Simulation summary

Calculations on AlMg<sub>6</sub>Y (Amm2, No. 38) with DFT-r2SCAN yield an Y 4d electron count per atom (filled states) of 2.9, a centre of gravity of the occupied Y 4d states with respect to the Fermi energy of -1.43 eV, an Al 3p electron count per atom (filled states) of 3.3 and a centre of gravity of the occupied Al 3p states with respect to the Fermi energy of -2.23 eV.